Computed values

Within BEEF-vdW, the Ti-Mg compound TiMg₂ (P6/mmm) is found to have a Debye characteristic temperature from elastic data of 411.0 K.